Task: estimate the r2SCAN with spin–orbit coupling result for ordered Hg₀.₅Cd₀.₅Se in Pmn2₁, #31 (remark: The undoped crystal's own electrons and holes change the coefficient by 10 μV/K or more up to 10¹⁸ per cm³ at 300 K, up to 10¹⁹ at 600 K and up to 10²⁰ at 900 K, and the second set's often at heavier doping and lower temperature too. Those values, of which some even have their sign reversed, hang on the gap, and on giving electrons and holes the same relaxation time. r2SCAN usually makes a gap too narrow. HSE06 gives these bands a gap of 0.56 eV).
Answer: Seebeck coefficient at zero doping and T = 300 K -178 μV/K, Seebeck coefficient at zero doping and T = 600 K -121 μV/K and Seebeck coefficient at zero doping and T = 900 K -105 μV/K

Task: estimate the r2SCAN with spin–orbit coupling result for W₂MoTe₄Se₂ in P3m1, #156 (remark: The undoped crystal's own electrons and holes change the coefficient by 10 μV/K or more up to 10¹⁸ per cm³ at 300 K, up to 10¹⁹ at 600 K and up to 10²⁰ at 900 K, and the second set's often at heavier doping and lower temperature too. Those values, of which some even have their sign reversed, hang on the gap, and on giving electrons and holes the same relaxation time. r2SCAN usually makes a gap too narrow. HSE06 gives these bands a gap of 0.38 eV).
Answer: Seebeck coefficient at zero doping and T = 300 K -87 μV/K, Seebeck coefficient at zero doping and T = 600 K -90 μV/K and Seebeck coefficient at zero doping and T = 900 K -98 μV/K

Task: estimate the r2SCAN with spin–orbit coupling result for bismuth indium sulfide (BiInS) in C2/m, #12 (remark: The undoped crystal's own electrons and holes change the coefficient by 10 μV/K or more up to 10¹⁹ per cm³ at 600 K and up to 10¹⁹ at 900 K, and the second set's often at heavier doping and lower temperature too. Those values hang on the gap, and on giving electrons and holes the same relaxation time. r2SCAN usually makes a gap too narrow. HSE06 gives these bands a gap of 0.41 eV).
Answer: Seebeck coefficient at zero doping and T = 300 K -62 μV/K, Seebeck coefficient at zero doping and T = 600 K -27 μV/K and Seebeck coefficient at zero doping and T = 900 K -16 μV/K

Q: What does HSE06 with spin–orbit coupling give for Ca₂MgSbN in P4/mmm, #123?
A: The thermoelectric power of the undoped crystal parallel to the a axis at 300 K is -91 μV/K, the thermoelectric power of the undoped crystal parallel to the a axis at 600 K is -95 μV/K, the thermoelectric power of the undoped crystal parallel to the a axis at 900 K is -92 μV/K, the intrinsic c-axis thermopower at 300 K is 194 μV/K, the intrinsic c-axis thermopower at 600 K is 161 μV/K and the intrinsic c-axis thermopower at 900 K is 142 μV/K.

Task: estimate the r2SCAN with spin–orbit coupling result for silver scandium tin sulfide (AgScSnS₄) in Imma, #74 (remark: The undoped crystal's own electrons and holes change the coefficient by 10 μV/K or more up to 10¹⁹ per cm³ at 600 K and up to 10²⁰ at 900 K, and the second set's often at heavier doping and lower temperature too. Those values, of which some even have their sign reversed, hang on the gap, and on giving electrons and holes the same relaxation time. r2SCAN usually makes a gap too narrow. HSE06 gives these bands a gap of 0.92 eV).
Answer: Seebeck coefficient at zero doping and T = 300 K -316 μV/K, Seebeck coefficient at zero doping and T = 600 K -155 μV/K and Seebeck coefficient at zero doping and T = 900 K -104 μV/K

Q: What does HSE06 with spin–orbit coupling give for scandium iridium silicide (ScIr₃Si₇) in R3̄c, #167?
A: The thermoelectric power of the undoped crystal parallel to the a axis at 300 K is -67 μV/K, the thermoelectric power of the undoped crystal parallel to the a axis at 600 K is -61 μV/K, the thermoelectric power of the undoped crystal parallel to the a axis at 900 K is -39 μV/K, the intrinsic c-axis thermopower at 300 K is 18 μV/K, the intrinsic c-axis thermopower at 600 K is 28 μV/K and the intrinsic c-axis thermopower at 900 K is 29 μV/K.

Task: estimate the r2SCAN with spin–orbit coupling result for rhodium sulfide (Rh₂S₃) in Pbcn, #60 (remark: The undoped crystal's own electrons and holes change the coefficient by 10 μV/K or more up to 10¹⁹ per cm³ at 600 K and up to 10²⁰ at 900 K, and the second set's often at heavier doping and lower temperature too. Those values hang on the gap, and on giving electrons and holes the same relaxation time. r2SCAN usually makes a gap too narrow).
Answer: thermoelectric power of the undoped crystal parallel to the a axis at 300 K -345 μV/K, thermoelectric power of the undoped crystal parallel to the a axis at 600 K -67 μV/K, thermoelectric power of the undoped crystal parallel to the a axis at 900 K 57 μV/K, Seebeck coefficient S_b of the undoped material at 300 K 525 μV/K and Seebeck coefficient S_b of the undoped material at 600 K 112 μV/K

Task: estimate the r2SCAN with spin–orbit coupling result for ordered Cd₀.₅Zn₀.₅Te in P4̄m2, #115.
Answer: Seebeck coefficient at zero doping and T = 600 K -664 μV/K and Seebeck coefficient at zero doping and T = 900 K -430 μV/K

Task: estimate the r2SCAN with spin–orbit coupling result for BaAg₂SiSe₄ in I222, #23 (remark: The undoped crystal's own electrons and holes change the coefficient by 10 μV/K or more up to 10¹⁸ per cm³ at 900 K, and the second set's often at heavier doping and lower temperature too. Those values hang on the gap, and on giving electrons and holes the same relaxation time. r2SCAN usually makes a gap too narrow. HSE06 gives these bands a gap of 1.23 eV).
Answer: thermoelectric power of the undoped crystal parallel to the a axis at 600 K -227 μV/K, thermoelectric power of the undoped crystal parallel to the a axis at 900 K -150 μV/K, Seebeck coefficient S_b of the undoped material at 600 K -104 μV/K, Seebeck coefficient S_b of the undoped material at 900 K -56 μV/K, intrinsic c-axis thermopower at 600 K -122 μV/K and intrinsic c-axis thermopower at 900 K -93 μV/K

Q: What does HSE06 with spin–orbit coupling give for ordered Sr₀.₅Ca₀.₅MgSn in P3m1, #156?
A: The Seebeck coefficient at zero doping and T = 300 K is -24 μV/K, the Seebeck coefficient at zero doping and T = 600 K is -41 μV/K and the Seebeck coefficient at zero doping and T = 900 K is -50 μV/K.

Q: What does r2SCAN with spin–orbit coupling give for palladium platinum selenide (PdPt₃Se₈) in R3̄m, #166 (remark: The undoped crystal's own electrons and holes change the coefficient by 10 μV/K or more up to 10²⁰ per cm³ at 300 K, up to 10²⁰ at 600 K and up to 10²¹ at 900 K, and the second set's often at heavier doping and lower temperature too. Those values, of which some even have their sign reversed, hang on the overlap, and on giving electrons and holes the same relaxation time. r2SCAN can close a real gap. HSE06 gives these bands a gap of 0.06 eV)?
A: The thermoelectric power of the undoped crystal parallel to the a axis at 300 K is -39 μV/K, the thermoelectric power of the undoped crystal parallel to the a axis at 600 K is -39 μV/K, the thermoelectric power of the undoped crystal parallel to the a axis at 900 K is -35 μV/K, the intrinsic c-axis thermopower at 300 K is -1 μV/K, the intrinsic c-axis thermopower at 600 K is -22 μV/K and the intrinsic c-axis thermopower at 900 K is -35 μV/K.

Q: What does r2SCAN with spin–orbit coupling give for AsSeS in P2₁, #4 (remark: The undoped crystal's own electrons and holes change the coefficient by 10 μV/K or more up to 10¹⁸ per cm³ at 900 K, and the second set's often at heavier doping and lower temperature too. Those values hang on the gap, and on giving electrons and holes the same relaxation time. r2SCAN usually makes a gap too narrow. HSE06 gives these bands a gap of 1.90 eV)?
A: The Seebeck coefficient at zero doping and T = 900 K is 18 μV/K.

Q: What does r2SCAN with spin–orbit coupling give for trigonal Te in P3121 (remark: The undoped crystal's own electrons and holes change the coefficient by 10 μV/K or more up to 10¹⁸ per cm³ at 300 K, up to 10¹⁹ at 600 K and up to 10²⁰ at 900 K, and the second set's often at heavier doping and lower temperature too. Those values hang on the gap, and on giving electrons and holes the same relaxation time. r2SCAN usually makes a gap too narrow. HSE06 gives these bands a gap of 0.37 eV)?
A: The Seebeck coefficient at zero doping and T = 300 K is -92 μV/K, the Seebeck coefficient at zero doping and T = 600 K is -3 μV/K and the Seebeck coefficient at zero doping and T = 900 K is 60 μV/K.

Task: estimate the HSE06 with spin–orbit coupling result for bismuth palladium oxide (Bi₂PdO₄) in P4/ncc, #130.
Answer: Seebeck coefficient at zero doping and T = 900 K -53 μV/K

Q: What does HSE06 with spin–orbit coupling give for CaIn₂ intermetallic in P6₃/mmc, #194?
A: The thermoelectric power of the undoped crystal parallel to the a axis at 300 K is -16 μV/K, the thermoelectric power of the undoped crystal parallel to the a axis at 600 K is -32 μV/K, the thermoelectric power of the undoped crystal parallel to the a axis at 900 K is -44 μV/K, the intrinsic c-axis thermopower at 300 K is 7 μV/K, the intrinsic c-axis thermopower at 600 K is 10 μV/K and the intrinsic c-axis thermopower at 900 K is 12 μV/K.

Q: What does r2SCAN with spin–orbit coupling give for ordered Mg₀.₅Hg₀.₅S in P3m1, #156 (remark: The undoped crystal's own electrons and holes change the coefficient by 10 μV/K or more up to 10¹⁸ per cm³ at 900 K, and the second set's often at heavier doping and lower temperature too. Those values hang on the gap, and on giving electrons and holes the same relaxation time. r2SCAN usually makes a gap too narrow. HSE06 gives these bands a gap of 1.72 eV)?
A: The thermoelectric power of the undoped crystal parallel to the a axis at 600 K is -636 μV/K, the thermoelectric power of the undoped crystal parallel to the a axis at 900 K is -395 μV/K, the intrinsic c-axis thermopower at 600 K is -922 μV/K and the intrinsic c-axis thermopower at 900 K is -636 μV/K.

Task: estimate the r2SCAN with spin–orbit coupling result for ordered Hg₀.₅Zn₀.₅Se in Pmn2₁, #31 (remark: The undoped crystal's own electrons and holes change the coefficient by 10 μV/K or more up to 10¹⁸ per cm³ at 600 K and up to 10¹⁹ at 900 K, and the second set's often at heavier doping and lower temperature too. Those values, of which some even have their sign reversed, hang on the gap, and on giving electrons and holes the same relaxation time. r2SCAN usually makes a gap too narrow. HSE06 gives these bands a gap of 0.81 eV).
Answer: thermoelectric power of the undoped crystal parallel to the a axis at 300 K -212 μV/K, thermoelectric power of the undoped crystal parallel to the a axis at 600 K -134 μV/K, thermoelectric power of the undoped crystal parallel to the a axis at 900 K -102 μV/K, Seebeck coefficient S_b of the undoped material at 300 K -522 μV/K, Seebeck coefficient S_b of the undoped material at 600 K -280 μV/K and Seebeck coefficient S_b of the undoped material at 900 K -209 μV/K

Q: What does HSE06 with spin–orbit coupling give for zirconium tin selenide (ZrSn₂Se₄) in Pbam, #55?
A: The Seebeck coefficient at zero doping and T = 900 K is -31 μV/K.

Q: What does r2SCAN with spin–orbit coupling give for CuGaSeS in I2₁2₁2₁, #24 (remark: The undoped crystal's own electrons and holes change the coefficient by 10 μV/K or more up to 10¹⁸ per cm³ at 900 K, and the second set's often at heavier doping and lower temperature too. Those values hang on the gap, and on giving electrons and holes the same relaxation time. r2SCAN usually makes a gap too narrow. HSE06 gives these bands a gap of 1.72 eV)?
A: The Seebeck coefficient at zero doping and T = 600 K is -545 μV/K and the Seebeck coefficient at zero doping and T = 900 K is -363 μV/K.

Task: estimate the r2SCAN with spin–orbit coupling result for lithium barium magnesium germanide (Li₂BaMg₂Ge₂) in R3̄m, #166 (remark: The undoped crystal's own electrons and holes change the coefficient by 10 μV/K or more up to 10²⁰ per cm³ at 300 K, up to 10²⁰ at 600 K and up to 10²⁰ at 900 K, and the second set's often at heavier doping and lower temperature too. Those values, of which some even have their sign reversed, hang on the overlap, and on giving electrons and holes the same relaxation time. r2SCAN can close a real gap. HSE06 gives these bands no gap).
Answer: Seebeck coefficient at zero doping and T = 300 K -34 μV/K, Seebeck coefficient at zero doping and T = 600 K -37 μV/K and Seebeck coefficient at zero doping and T = 900 K -37 μV/K

Task: estimate the HSE06 with spin–orbit coupling result for Zn2TeS in P-4m2.
Answer: thermoelectric power of the undoped crystal parallel to the a axis at 900 K -344 μV/K and intrinsic c-axis thermopower at 900 K -703 μV/K

Q: What does r2SCAN with spin–orbit coupling give for BaLaAuTe₂Se in Cmcm, #63 (remark: The undoped crystal's own electrons and holes change the coefficient by 10 μV/K or more up to 10¹⁸ per cm³ at 900 K, and the second set's often at heavier doping and lower temperature too. Those values hang on the gap, and on giving electrons and holes the same relaxation time. r2SCAN usually makes a gap too narrow. HSE06 gives these bands a gap of 1.31 eV)?
A: The Seebeck coefficient at zero doping and T = 900 K is -58 μV/K.

Task: estimate the r2SCAN with spin–orbit coupling result for ordered MgHf₀.₅Zr₀.₅N₂ in P2/m, #10.
Answer: Seebeck coefficient at zero doping and T = 900 K -405 μV/K

Task: estimate the HSE06 with spin–orbit coupling result for mercury zinc selenide (Hg₂ZnSe₃) in Cc, #9.
Answer: intrinsic thermopower along the third most conductive direction at 300 K -668 μV/K, intrinsic thermopower along the third most conductive direction at 600 K -322 μV/K and intrinsic thermopower along the third most conductive direction at 900 K -210 μV/K